Crystal, Symmetry, System, Theory, Remark, Magnetic moment [μB/atom]
UBr2Cl, P2_1/m, -, r2SCAN+rVV10, the magnetic order is undecided, 0.75
CeCu2Al5, Immm, -, r²SCAN, the magnetic order is undecided, 0.00
Tl4BaI6, P4/mnc, -, r2SCAN+rVV10, -, 0.00
NaNi12B6, R-3m, -, r²SCAN, -, 0.00
Cs2AgCuO2, Imm2, -, r²SCAN, -, 0.00
cubic perovskite cesium strontium chloride, -, -, GGA-PBE, -, 0.00
GdPtCd, P-62m, -, r²SCAN, -, 2.49
MnNiAl, P63/mmc, "+2% uniaxial strain along [1-100], other dimensions held", DFT-LDA, -, 1.06
CdThF6, P21/m, -, r²SCAN, -, 0.00
Na2CdSe2, P21/c, -, r2SCAN+rVV10, -, 0.00
Sr2AgSb, Fm-3m, -, r²SCAN, -, 0.00
MgAl2O(BO3)2, P-31c, -, HSE, -, 0.00